Simulation summary

- Ti2VPt [Ama2]: DFT (r2SCAN) total magnetic moment per formula unit 0.00 μB